Simulation summary

We ran r2SCAN meta-GGA on cubic BAs and found that its unit-cell volume is 109.7 Å³, its number of formula units Z is 4 and its volume per atom is 13.71 Å³.
When trigonal NaInSe2 (space group P-3m1) is calculated with DFT (PBEsol), the cell volume is 95.58 Å³, the number of formula units Z is 1 and the volume per atom is 23.89 Å³.
When orthorhombic NiGe (space group Pnma) is calculated with r2SCAN meta-GGA, the cell volume is 106.3 Å³ and the number of atoms in the cell is 8.
We ran DFT (PBEsol) on tetragonal V2Se5 (space group I4/mmm) and found that its unit cell volume is 467.1 Å³ and its number of atoms in the cell is 14.
We ran HSE06 hybrid DFT on monoclinic Pd5AuC2 (space group C2) and found that its volume of the unit cell (Z = 2) is 215.1 Å³.
When orthorhombic RuSi (space group Pnma) is calculated with HSE06 hybrid DFT, the unit-cell volume (Z = 4) is 105.7 Å³.
When monoclinic ordered In0.6Ga0.4Sb (space group C2/m) is calculated with r2SCAN meta-GGA, the volume of the conventional unit cell is 527.6 Å³, the number of atoms in the cell is 20 and the volume per atom is 26.38 Å³.
We ran r2SCAN+SOC on orthorhombic Y4AsBiSb2 (space group Cmmm) and found that its unit cell volume (Z = 2) is 461.9 Å³.
We ran DFT (PBEsol) on monoclinic Co4Cu5Ni (space group P2/m) and found that its cell volume V (Z = 1) is 109.0 Å³ and its volume per atom is 10.90 Å³.
We ran r2SCAN+rVV10 on orthorhombic Cs2ZnGe3Se8 (space group P212121) and found that its unit cell volume (56 atoms) is 1673 Å³.
We ran r2SCAN+rVV10 on orthorhombic TiGeO4 (space group Cmmm) and found that its volume of the conventional unit cell is 117.8 Å³ and its number of atoms in the cell is 12.
When monoclinic NaCu2PSeS3 (space group Cm) is calculated with r2SCAN meta-GGA, the unit-cell volume is 314.5 Å³ and the number of formula units Z is 2.
When orthorhombic Ga2Al3As3Sb2 (space group Imm2) is calculated with PET-OMAD-S (machine-learned potential), the unit cell volume is 503.4 Å³ and the number of formula units Z is 2.
When orthorhombic Ca2SiSe4 (space group Pnma) is calculated with HSE06 hybrid DFT, the unit-cell volume is 802.5 Å³ and the number of atoms in the cell is 28.
We ran r2SCAN+rVV10 on triclinic KCdGeP2 (space group P-1) and found that its cell volume V is 486.8 Å³ and its number of atoms in the cell is 20.
We ran optB88-vdW on orthorhombic W2IrPt (space group Pmm2) and found that its cell volume V is 61.54 Å³ and its number of atoms in the cell is 4.